{"formula": "V₆Cr₅Rh", "sg": "#71", "xc": "r2SCAN meta-GGA", "unit cell volume [Å³]": 307.9, "number of formula units Z": 2}
{"formula": "ScIn₂F₅", "sg": "#15", "xc": "r2SCAN meta-GGA", "unit cell volume (Z = 4) [Å³]": 583.7}
{"formula": "Rh₂OS₂", "sg": "#166", "xc": "r²SCAN+rVV10", "unit cell volume (hexagonal axes, Z = 3) [Å³]": 219.1}
{"formula": "ordered Sn₀.₁₂₅Ge₀.₆₂₅Si₀.₂₅", "sg": "#156", "xc": "GFN1-xTB (tight binding)", "unit cell volume (8 atoms) [Å³]": 196.9, "volume per atom [Å³]": 24.61}
{"formula": "LiCoNiGe", "sg": "#216", "xc": "r2SCAN meta-GGA", "unit cell volume (16 atoms) [Å³]": 173.0}
{"formula": "In₂SbTe", "sg": "#123", "xc": "DFT (PBEsol)", "unit cell volume (4 atoms) [Å³]": 112.9}
{"formula": "L12 Pt3Ag", "sg": "Pm-3m", "xc": "DFT (PBEsol)", "unit cell volume (Z = 1) [Å³]": 61.07}
{"formula": "B2 CuY", "xc": "DFT (PBEsol)", "unit cell volume [Å³]": 40.13, "number of formula units Z": 1}
{"formula": "Zr3Rh2PdAl3", "sg": "P-62m", "xc": "DFT-LDA", "unit cell volume [Å³]": 149.3, "number of formula units Z": 1}
{"formula": "VRu", "sg": "#123", "xc": "rMS-RPBEl", "unit cell volume (Z = 1) [Å³]": 26.78, "volume per atom [Å³]": 13.39}
{"formula": "Ru₂InPb₃", "sg": "#69", "xc": "r²SCAN+SOC", "unit cell volume (Z = 4) [Å³]": 558.3}
{"formula": "chalcopyrite CuGaSe₂", "xc": "DFT (PBEsol)", "unit cell volume [Å³]": 344.4, "number of formula units Z": 4}
{"formula": "LuMgPb", "sg": "#139", "xc": "r²SCAN+rVV10", "unit cell volume (12 atoms) [Å³]": 298.0}
{"formula": "LiFeGeO₄", "sg": "#20", "xc": "r²SCAN+U", "unit cell volume (28 atoms) [Å³]": 364.8}
{"formula": "Ga3Al3N4As2", "sg": "Pmm2", "xc": "BLYP", "unit cell volume [Å³]": 184.3, "number of atoms in the cell": 12, "volume per atom [Å³]": 15.36}
{"formula": "VRh4Pt4", "sg": "I4/mmm", "xc": "r2SCAN meta-GGA", "unit cell volume [Å³]": 256.6, "number of atoms in the cell": 18, "volume per atom [Å³]": 14.26}
{"formula": "Mg₃Be₄Te₇", "sg": "#156", "xc": "r2SCAN meta-GGA", "unit cell volume (Z = 1) [Å³]": 348.5, "volume per atom [Å³]": 24.89}
{"formula": "CaNiSn4", "sg": "Cmcm", "xc": "r2SCAN meta-GGA", "unit cell volume (24 atoms) [Å³]": 574.8}
{"formula": "Se", "sg": "P3121", "xc": "r²SCAN+rVV10", "unit cell volume (3 atoms) [Å³]": 80.71, "volume per atom [Å³]": 26.90}
{"formula": "CaSn₂", "sg": "#164", "xc": "r2SCAN meta-GGA", "unit cell volume (3 atoms) [Å³]": 91.26}
{"formula": "RuIr₃", "sg": "#221", "xc": "OFR2", "unit cell volume [Å³]": 55.80, "number of atoms in the cell": 4}
{"formula": "WMo₂Al", "sg": "#131", "xc": "r²SCAN-L", "unit cell volume (8 atoms) [Å³]": 122.7}
{"formula": "Ta₂Nb₂Ru", "sg": "#139", "xc": "r²SCAN+rVV10", "unit cell volume (10 atoms) [Å³]": 168.2}
{"formula": "Co₇Cu₂Ag", "sg": "#38", "xc": "r2SCAN meta-GGA", "unit cell volume [Å³]": 232.8, "number of formula units Z": 2, "volume per atom [Å³]": 11.64}